formula, space group, method, result
monoclinic Bi2DyLi3S6, "C2/m, no. 12", DFT (r2SCAN), m_e* (DOS) 1.0 m_0; effective conduction band density of states (300 K) 2.5e+19 per cm³; energy distance from the lowest conduction band to the next 0.65 eV; hole effective mass 0.48 m_0; density of states effective mass of holes 0.66 m_0; valence-band effective DOS at room temperature 1.4e+19 per cm³
monoclinic UTl2GeSe4, "P2/m, no. 10", r2SCAN+rVV10, m_e* (DOS) 4.7 m_0; effective conduction band density of states (300 K) 2.6e+20 per cm³; separation between the lowest conduction band and the next one of the same spin 0.06 eV; hole effective mass 1.6 m_0; density of states effective mass of holes 4.9 m_0; valence-band effective DOS at room temperature 2.7e+20 per cm³
tetragonal ordered K0.5Na0.5TaO3, "P4/mmm, no. 123", DFT (r2SCAN), m_e* (DOS) 1.8 m_0; effective conduction band density of states (300 K) 6.1e+19 per cm³; energy distance from the lowest conduction band to the next 0.00 eV; hole effective mass 2.0 m_0; density of states effective mass of holes 8.3 m_0; valence-band effective DOS at room temperature 6e+20 per cm³
monoclinic HfNp2Na2S6, "C2/m, no. 12", DFT (r2SCAN), m_e* (DOS) 0.71 m_0; effective conduction band density of states (300 K) 1.5e+19 per cm³; separation between the lowest conduction band and the next one of the same spin 0.22 eV; energy of the opposite-spin conduction band minimum above the CBM 0.33 eV; hole effective mass 1.1 m_0; density of states effective mass of holes 1.6 m_0
triclinic UK2Cl6, "P-1, no. 2", r2SCAN+U, m_e* (DOS) 11 m_0; effective conduction band density of states (300 K) 9.8e+20 per cm³; separation between the lowest conduction band and the next one of the same spin 0.03 eV; energy of the opposite-spin conduction band minimum above the CBM 0.92 eV; density of states effective mass of holes 14 m_0; valence-band effective DOS at room temperature 1.3e+21 per cm³
monoclinic SnCa2SrSe4, "P2/m, no. 10", r2SCAN+rVV10, m_e* (DOS) 0.49 m_0; effective conduction band density of states (300 K) 8.7e+18 per cm³; energy distance from the lowest conduction band to the next 0.03 eV; hole effective mass 0.82 m_0; density of states effective mass of holes 1.1 m_0; valence-band effective DOS at room temperature 2.8e+19 per cm³
rhombohedral ScLi2RbBr6, "R-3, no. 148", r2SCAN+rVV10, m_e* (DOS) 14 m_0; effective conduction band density of states (300 K) 1.3e+21 per cm³; energy distance from the lowest conduction band to the next 0.01 eV; hole effective mass 2.6 m_0; density of states effective mass of holes 6.3 m_0; valence-band effective DOS at room temperature 3.9e+20 per cm³
monoclinic RbPuC2O6, "C2/c, no. 15", DFT (r2SCAN), m_e* (DOS) 37 m_0; effective conduction band density of states (300 K) 5.7e+21 per cm³; separation between the lowest conduction band and the next one of the same spin 0.00 eV; density of states effective mass of holes 34 m_0; valence-band effective DOS at room temperature 5.1e+21 per cm³; spacing between the uppermost valence band and the next one of like spin 0.00 eV
monoclinic DyPm2Cs3Se6, "C2/m, no. 12", r2SCAN+rVV10, m_e* (DOS) 1.2 m_0; effective conduction band density of states (300 K) 3.3e+19 per cm³; energy distance from the lowest conduction band to the next 0.48 eV; hole effective mass 0.80 m_0; density of states effective mass of holes 1.5 m_0; valence-band effective DOS at room temperature 4.5e+19 per cm³
Cs3RbMg2Cl8, P-3m1, r2SCAN+rVV10, m_e* (DOS) 0.44 m_0; effective conduction band density of states (300 K) 7.3e+18 per cm³; energy distance from the lowest conduction band to the next 1.33 eV; density of states effective mass of holes 23 m_0; valence-band effective DOS at room temperature 2.8e+21 per cm³; energy separation between the two highest valence bands 0.00 eV
trigonal ordered Mg0.5Hg0.5Se, "P3m1, no. 156", r2SCAN+rVV10, m_e* (DOS) 0.087 m_0; effective conduction band density of states (300 K) 6.5e+17 per cm³; energy distance from the lowest conduction band to the next 3.81 eV; hole effective mass 1.6 m_0; density of states effective mass of holes 3.8 m_0; valence-band effective DOS at room temperature 1.9e+20 per cm³
monoclinic Ag2Mo3O12Se, "P2_1/c, no. 14", DFT (r2SCAN), m_e* (DOS) 6.6 m_0; effective conduction band density of states (300 K) 4.2e+20 per cm³; energy distance from the lowest conduction band to the next 0.00 eV; hole effective mass 3.4 m_0; density of states effective mass of holes 6.5 m_0; valence-band effective DOS at room temperature 4.2e+20 per cm³
monoclinic AgLiF2, "C2/m, no. 12", DFT (r2SCAN), m_e* (DOS) 1.2 m_0; effective conduction band density of states (300 K) 3.3e+19 per cm³; hole effective mass 2.0 m_0; density of states effective mass of holes 6.3 m_0; valence-band effective DOS at room temperature 4e+20 per cm³; energy separation between the two highest valence bands 1.05 eV
orthorhombic SrTl2O4, "Pnma, no. 62", DFT (r2SCAN), m_e* (DOS) 0.18 m_0; effective conduction band density of states (300 K) 1.9e+18 per cm³; energy distance from the lowest conduction band to the next 1.68 eV; hole effective mass 2.2 m_0; density of states effective mass of holes 2.4 m_0; valence-band effective DOS at room temperature 9.3e+19 per cm³
tetragonal NaCsS, "P4/nmm, no. 129", r2SCAN+rVV10, m_e* (DOS) 0.87 m_0; effective conduction band density of states (300 K) 2e+19 per cm³; energy distance from the lowest conduction band to the next 0.19 eV; hole effective mass 2.1 m_0; density of states effective mass of holes 3.3 m_0; valence-band effective DOS at room temperature 1.5e+20 per cm³
trigonal Ba5O6H2, "P-3m1, no. 164", r2SCAN+rVV10, m_e* (DOS) 2.0 m_0; effective conduction band density of states (300 K) 7.3e+19 per cm³; energy distance from the lowest conduction band to the next 0.56 eV; hole effective mass 3.6 m_0; density of states effective mass of holes 6.8 m_0; valence-band effective DOS at room temperature 4.4e+20 per cm³